- Li3LaAs2 (space group Pbcn): r²SCAN volume of the conventional unit cell 483.4 Å³, number of formula units Z 4
- Y2Se3 (space group Fddd): HSE06 volume of the conventional unit cell 2324 Å³, number of atoms in the cell 80
- LaHfP$_{2}$ (space group R$\bar{3}$m, no. 166): r2SCAN-L volume of the conventional unit cell (hexagonal axes, 12 atoms) 262.7 Å³
- NbSn2S3Te2Se (space group Cm): rev-vdW-DF2 volume of the conventional unit cell 471.3 Å³, number of formula units Z 2
- rubidium indium diselenide (RbInSe$_{2}$) (space group C2/c, no. 15): r2SCAN+rVV10 volume of the conventional unit cell (64 atoms) 2118 Å³, volume per atom 33.10 Å³
- ZrScInC (space group P-6m2): PBEsol volume of the conventional unit cell 142.9 Å³, number of atoms in the cell 8, volume per atom 17.86 Å³
- Na3In(PO4)2 (space group C2/m): r²SCAN volume of the conventional unit cell (28 atoms) 331.5 Å³, volume per atom 11.84 Å³
- NbSn$_{2}$ (space group Fddd, no. 70): PET-MAD-S 1.6 (machine-learned potential) volume of the conventional unit cell 1077 Å³, number of formula units Z 16
- MnCoAs$_{4}$ (space group P2/m, no. 10): PBEsol volume of the conventional unit cell 89.98 Å³, number of atoms in the cell 6
- BaZn$_{2}$SnBi (space group P4/nmm, no. 129): r2SCAN+rVV10 volume of the conventional unit cell 265.6 Å³, number of formula units Z 2
- MoRh$_{2}$ (space group Immm, no. 71): MS-PBEl volume of the conventional unit cell (6 atoms) 85.25 Å³
- HgTe (space group P3221): PBE volume of the conventional unit cell (6 atoms) 198.1 Å³, volume per atom 33.02 Å³
- TlBaMg$_{3}$V$_{3}$O$_{12}$ (space group C2/c, no. 15): r²SCAN volume of the conventional unit cell 1051 Å³, number of formula units Z 4
- Y$_{2}$ScAlN$_{4}$ (space group R3m, no. 160): PBEsol volume of the conventional unit cell (hexagonal axes) 288.0 Å³, number of formula units Z 3
- Be$_{4}$Se$_{3}$O (space group P$\bar{4}$3m, no. 215): r²SCAN volume of the conventional unit cell 112.9 Å³, number of formula units Z 1
- strontium telluride (SrTe) (space group P6$_{3}$/mmc, no. 194): r²SCAN volume of the conventional unit cell 152.9 Å³, number of formula units Z 2